Computed values

compound	symmetry	theory	remark	result
Ni₅Ga₂Sb	#139	r²SCAN	-	unit cell volume 196.5 Å³; number of atoms in the cell 16
Ca2Pd2In	Immm	PET-OMAD-S (machine-learned potential)	-	cell volume 223.4 Å³; number of formula units Z 2; volume per atom 22.34 Å³
CaMnAs	#129	BEEF-vdW	-	volume of the conventional unit cell (6 atoms) 116.7 Å³
vacancy-ordered double perovskite cesium hexaiodoplatinate(IV)	-	r²SCAN	-	cell volume V (36 atoms) 1547 Å³
Mg2TeSe	P-4m2	PET-MAD-S 1.6 (machine-learned potential)	-	cell volume V 119.4 Å³; number of formula units Z 1
Lu₂ZnNi₂	#71	PET-OMat-S (machine-learned potential)	-	unit cell volume 175.0 Å³; number of atoms in the cell 10
Nb₆Pd₇Al₁₆	#225	r²SCAN+rVV10	-	unit cell volume (116 atoms) 1781 Å³; volume per atom 15.35 Å³
LaCo₂B₂	#139	CHGNet 0.3.0 (machine-learned potential)	-	cell volume V (10 atoms) 129.7 Å³; volume per atom 12.97 Å³
Ta₂CoAl₃	#166	r²SCAN	-	unit cell volume (hexagonal axes, 18 atoms) 261.5 Å³
Li2CrO3	Fddd	r²SCAN+U	-	volume of the conventional unit cell (Z = 16) 800.6 Å³
CsNa₂P	#59	PET-OMAD-S (machine-learned potential)	-	cell volume V (Z = 2) 247.4 Å³
ZrPd₆Sb	#123	r²SCAN	-	unit cell volume (8 atoms) 129.0 Å³
HfCu	Cmme	r²SCAN	-	unit cell volume 133.4 Å³; number of atoms in the cell 8
ZnIn2SnN4	Pmn21	r²SCAN	-	unit-cell volume 232.5 Å³; number of formula units Z 2
Ti	P6/mmm	LDA	-	unit cell volume 47.56 Å³; number of atoms in the cell 3
C₂₈H₂₄N₂O₄S₄	#2	HSE06+D3(BJ)	doubtful: the cell isn't fully relaxed	unit cell volume 634.3 Å³; number of formula units Z 1